First-principles data

With DFT (r2SCAN), we obtain for intermetallic BaCoGa2 in Cmcm, no. 63 a field gradient Vzz (Ba) of 13.5 ×10²¹ V/m², a field gradient's asymmetry (Ba) of 0.92, a quadrupole coupling size (Ba) of 77.0 MHz, a highest NQR line (Ba) of 43.6 MHz, a field gradient Vzz (Co) of 2.44 ×10²¹ V/m² and a field gradient's asymmetry (Co) of 0.69.
Calculations on the barium silver vanadium sulfide BaAgVS4 in P21/m, no. 11 with r2SCAN+rVV10 yield a hole mass (at 4° from the normal to the bc plane) of 0.91 m_e, a hole mass (along b) of 1.6 m_e and a hole mass (at 4° from c) of 2.6 m_e.
Calculations on the iron cobalt gallium carbide FeCo2GaC in P4/mmm, no. 123 with r2SCAN+rVV10 yield a density of states within about 0.4 eV of the Fermi level of 0.581 states/eV per atom, a spin polarisation near the Fermi level of -33.73 % and a largest spin moment on one atom of 2.155 μB.
Calculations on electrons in Cs2Li2GeO4 in P-1, no. 2 with r2SCAN+SOC yield a Seebeck coefficient at 300 K (doping 1e+18 per cm³) of -385 μV/K, a Seebeck coefficient at 300 K (doping 1e+19 per cm³) of -196 μV/K and a Seebeck coefficient at 300 K (doping 1e+20 per cm³) of -60 μV/K.
With DFT (PBEsol), we obtain for the titanium molybdenum silicide Ti3MoSi4 in Pmmm, no. 47 (+1.5% biaxial strain in the (001) plane) a density of states within about 0.2 eV of the Fermi level of 0.619 states/eV per atom, an energy relative to the unstrained cell of 3.248 meV/atom and a mean in-plane stress, positive in tension of 2.524 GPa.
With r2SCAN+DMFT at 600 K with a fixed double counting, we obtain for intermetallic NdFe4Al8 in I4/mmm, no. 139 (remark: 4f levels left out) a magnetic ions' share of the states at the poorer edge of the gap by DMFT, taken as 0 if there is no gap or a wide band sets it of 0.00 %.
With DFT (r2SCAN), we obtain for substitutional osmium on the silicon site in Si36.36N18.18O45.45 glass (at.%) (mean over sites, Fermi level at the valence band's top, against hcp Os and Si) (remark: the same calculation in HSE06 failed its lab check in oxides; a learned potential made the glass) a formation energy (charge +2) of 7.69 eV, a formation energy (charge +1) of 6.92 eV, a formation energy (charge 0) of 7.95 eV, a formation energy (charge -1) of 10.31 eV and a formation energy (charge -2) of 13.80 eV.
Calculations on intermetallic Au4Zn5 in I4/mmm, no. 139 with DFT (r2SCAN) yield a permittivity at 633 nm (ε1) of -23 and a permittivity at 633 nm (ε2) of 16.